First-principles data

Fe₂Ir₂CaSrSi₄ (space group C222), fixed SrCaIr₂Fe₂Ge₄ cell by PBEsol+DMFT → largest paramagnetic-state d-shell local moment at long times 0.455 Bohr magnetons, largest instantaneous d-shell magnetic moment 1.753 Bohr magnetons, mass enhancement m*/m 1.389
Ca₃SrS₄ (space group Cmmm) by HSE06 → ε_∞ 4.39, optical refractive index 2.09, optical birefringence 0.001, reflectance in the transparent region below the gap 0.125, high-frequency polarizability α_∞ 24.5 Å³ per formula unit
Ga₂AuCuTe₄ (space group I4̄) by r²SCAN+rVV10 and r²SCAN → electron Fröhlich coupling constant 0.060, polaronic binding energy of a conduction electron 1.2 meV, polaron-renormalized electron effective mass 0.040 mₑ, Fröhlich α (holes) 0.173, polaron binding energy for holes 3.4 meV, effective LO phonon energy ħω_LO 20 meV
fcc strontium, (111) slab, terminated by Sr over Sr by r2SCAN → out-of-plane displacement of outer strontium atoms (positive away from the slab centre) -0.05 Å